{"compound": "MgRh4Zn2Ga", "space_group": "P4/mmm", "method": "r²SCAN", "modulus of rigidity (G) [GPa]": 87.3, "Young's modulus [GPa]": 225, "Poisson's coefficient ν": 0.29, "crystal density [g/cm3]": 9.69, "bulk modulus B [GPa]": 179, "universal anisotropy index A^U": 0.23}
{"compound": "Ir2TaGa", "space_group": "P4/mmm", "method": "r²SCAN", "modulus of rigidity (G) [GPa]": 128, "Young's modulus [GPa]": 333, "Poisson's coefficient ν": 0.30, "crystal density [g/cm3]": 17.8, "bulk modulus B [GPa]": 274, "universal anisotropy index A^U": 0.13}
{"compound": "Mo4Ni6AlSi", "space_group": "R-3m", "method": "r²SCAN", "modulus of rigidity (G) [GPa]": 142, "Young's modulus [GPa]": 358}
{"compound": "monoclinic rubidium aluminum telluride (RbAlTe2)", "space_group": "No. 15", "method": "r2SCAN+rVV10", "modulus of rigidity (G) [GPa]": 9, "Young's modulus [GPa]": 23}